Calculated properties

SrPdBi (space group P63/mmc, #194) by r2SCAN+rVV10 -> Sr 4d projected DOS at the Fermi level (states/eV per Sr atom) 0.51, Pd 4d projected DOS at the Fermi level (states/eV per Pd atom) 0.74, Bi 6s projected DOS at the Fermi level (states/eV per Bi atom) 0.020, Bi 6p projected DOS at the Fermi level (states/eV per Bi atom) 1.33
Al6C3N2(0001) slab (space group R-3m, #166), outermost layer Al, subsurface C by DFT (r2SCAN) -> surface relaxation Δz of the outer Al atoms (relative to the slab center, outward positive) -0.07 Å